First-principles data

| formula | experimental value | theory | result |
|---|---|---|---|
| R3̄c GaF₃(011̄2)/P6₃mc AlN(112̄0) junction | - | r2SCAN+rVV10 with HSE06 band edges | valence band step from AlN to GaF₃ -2.84 eV; conduction band step from AlN to GaF₃ -0.73 eV |
| R3̄c CaCO₃(101̄4)/Pnma SrCO₃(100) junction | - | r2SCAN+rVV10 with HSE06 band edges | valence band step from SrCO₃ to CaCO₃ 0.155 eV; conduction band step from SrCO₃ to CaCO₃ 0.885 eV |
| R-3m NaYS2(0001) on F-43m GaAs(111)B, fit 2 | - | r2SCAN+rVV10 with HSE06 band edges | valence band step from GaAs to NaYS₂ -1.78 eV; conduction band step from GaAs to NaYS₂ 0.0999 eV |
| Pnma SnS(100)/P4₂/mnm SnO₂(110) junction | - | r2SCAN+rVV10 with HSE06 band edges | valence band step from SnO₂ to SnS 2.62 eV; conduction band step from SnO₂ to SnS 1.00 eV |
| F4̄3m ZnS(110)/P3̄m1 CaMg₂As₂(0001) junction | - | r2SCAN+rVV10 with HSE06 band edges | valence band step from CaMg₂As₂ to ZnS -1.37 eV; conduction band step from CaMg₂As₂ to ZnS 0.187 eV |
| P63mc GaN(11-20) on I41/amd TiO2(112) | the interface of GaN with TiO2: valence band offset = 0.09 eV (GaN's edge is the higher, oxidised Ti film, XPS), conduction band offset = 0.34 eV (GaN's edge is the higher, oxidised Ti film, XPS) | r2SCAN+rVV10 with HSE06 band edges | valence band step from TiO₂ to GaN 1.26 eV; conduction band step from TiO₂ to GaN 0.863 eV |
| Fm3̄m PbSe(100)/Pa3̄ RuTe₂(100) junction | - | r2SCAN+rVV10 with HSE06 band edges | valence band step from RuTe₂ to PbSe 0.09 eV |
| P4/ncc Sr₃SiO₅(110)/P4₂/mnm MgTa₂O₆(101) junction | - | r2SCAN+rVV10 with HSE06 band edges | valence band step from MgTa₂O₆ to Sr₃SiO₅ 0.835 eV; conduction band step from MgTa₂O₆ to Sr₃SiO₅ 2.00 eV |